First-principles data

At the HSE level, La2MgGeO6 [No. 148] (P = 10 GPa) shows a computed energy gap of 6.05 eV.

According to r²SCAN, θ-aluminum oxide [No. 12] has a mean coefficient of linear thermal expansion at 1300 K of 7.2 ppm/°C.

According to r²SCAN+U, CoCaLiF6 [No. 15] has an avg. Bader charge (Li) of 0.92 e, an avg. Bader charge (Ca) of 1.72 e, an avg. Bader charge (Co) of 2.00 e and an avg. Bader charge (F) of -0.77 e.

At the HSE level, holes in Ba2HoTaO6 [I4/m] shows a peak τ-scaled power factor σS²/τ at 300 K of 36 ×10¹⁰ W/(m K² s), a peak τ-scaled power factor σS²/τ at 600 K of 62 ×10¹⁰ W/(m K² s) and a peak τ-scaled power factor σS²/τ at 900 K of 75 ×10¹⁰ W/(m K² s).

According to r²SCAN, SnLu3C [No. 221] has an absorption cross section per unit volume of a small sphere in water from 400 to 700 nm of 13 μm²/μm³ and an absorption cross section per unit volume of a small sphere in water from 700 to 1350 nm of 4.2 μm²/μm³.

At the r²SCAN level, the (100) surface of Mn2RuSi [F-43m] (ending in MnRu over MnSi) shows a WF of 4.21 eV.

At the r²SCAN level, ZnAuCaGe2 [No. 119] shows an absorption cross section per unit volume of a small sphere in water from 400 to 700 nm of 11 μm²/μm³ and an absorption cross section per unit volume of a small sphere in water from 700 to 1350 nm of 8.3 μm²/μm³.

According to HSE12s, the (11-20) face of NbHfVC3 [No. 156] (6.2-Å-thick slab) has a WF of 3.67 eV.

According to r²SCAN+rVV10, amorphous As28Ge17Se55 (remark: a learned potential made the glass) has a density ρ of 4.35 g/cm³.

At the r²SCAN + SOC level, conduction electrons in LiMgN2H18B3 [No. 176] shows a peak τ-scaled power factor σS²/τ at 300 K of 4.7 ×10¹⁰ W/(m K² s), a peak τ-scaled power factor σS²/τ at 600 K of 12 ×10¹⁰ W/(m K² s) and a peak τ-scaled power factor σS²/τ at 900 K of 19 ×10¹⁰ W/(m K² s).

According to r²SCAN+rVV10, Fm-3m ThP(100) on I-4 Cu2ZnGeTe4(001) has a closest atomic contact across the interface of 2.88 Å and an interfacial dipole energy of -2.31 eV.

At the r²SCAN+rVV10 level, orthorhombic AlGaN2(010) [wurtzite (10-10)] covered by hexagonal NbN(10-11) (remark: this method failed a lab check: work of separation) shows an interface separation energy of 2.80 J m⁻².

According to r²SCAN, carbon replacing germanium or silicon at the interface of Ti5Si3(0001) on Si0.5Ge0.5(111) (2D concentration of 0.63×10¹⁴ atoms per cm²) (remark: another sort of site lies lower; the contact is strongly strained; an idealized interface; this method failed its lab check) has an impurity segregation energy (interface minus bulk Si0.5Ge0.5) of -2.78 eV and an impurity segregation energy (interface minus bulk Ti5Si3) of -3.49 eV.

At the r²SCAN level, RuCrVNb [No. 99] shows a bulk elastic modulus of 173 GPa.

According to r²SCAN, RhAlSr2O6 [No. 225] has an electric field gradient Vzz at Al of -0.02 ×10²¹ V/m², an electric field gradient Vzz at O of 9.49 ×10²¹ V/m², an EFG asymmetry parameter η at the O site of 0.01, an O quadrupolar coupling constant CQ (absolute value) of 5.88 MHz and a highest-frequency O NQR line of 1.76 MHz.

According to the Bethe-Salpeter equation for an X-ray absorption spectrum (on r²SCAN's bands), nitrosonium hexafluorophosphate [No. 1] has a BSE-calculated cross-section σ at the first peak of the oxygen K-edge NEXAFS spectrum of 9.91 Mb.

At the WC level, Ag2MgSiSe4 [No. 82] (fixed MgAg2SiS4 cell) shows a computed energy gap of 1.70 eV.

According to PET-MAD-S 1.6 (machine-learned potential), InZn2Pd3 [No. 123] has an isotropic shear modulus μ (Hill approximation) of 36.56 GPa, a Young's modulus (Voigt–Reuss–Hill average) of 99.93 GPa, an elastic constant C11 of 143.3 GPa, an elastic constant C12 of 118.4 GPa, an elastic constant C13 of 113.1 GPa and an elastic constant C33 of 149.2 GPa.

At the r²SCAN level, Pt2NiMg [No. 65] shows a total DOS at the Fermi energy calculated with SOC of 0.57 per eV per atom and an atomization energy per atom with SOC of 4.62 eV atom⁻¹.

According to HSE, Dy on Cd's site in CdZn4O5 [I-4m2] (remark: 4f levels left out) has a (0/+) donor level above the valence band of 1.86 eV and a (0/+) donor level below the conduction band of 0.02 eV.

According to MS-B86bl, a neutral Ru vacancy defect in InRuNb6 [No. 200] (vs. pure elements, 32 atoms/cell) (remark: doubtful: it includes the strain energy of another functional's geometry) has an E_form of 4.57 eV.

At the r²SCAN+rVV10, against HSE06's band edges level, a Sb substitutional on Te in Cd3Mg2TeS4 [No. 119] shows an acceptor energy level EA measured from the top of the valence band of 1.09 eV and a depth of the deepest CTL from the closest band edge of 0.68 eV.

According to r²SCAN + SOC, holes in foordite tin niobate has a S at carrier concentration 1e+18 cm⁻³ and T = 300 K of 553 μV/K, a S at carrier concentration 1e+19 cm⁻³ and T = 300 K of 356 μV/K, a S at carrier concentration 1e+20 cm⁻³ and T = 300 K of 168 μV/K and a S at carrier concentration 1e+21 cm⁻³ and T = 300 K of 40 μV/K.

At the r²SCAN+rVV10 level, tetragonal Ca4Sb2O(001) covered by cubic TiW(100) [bcc (100)] (remark: this method failed a lab check: work of separation) shows an interface separation energy of 1.70 J m⁻².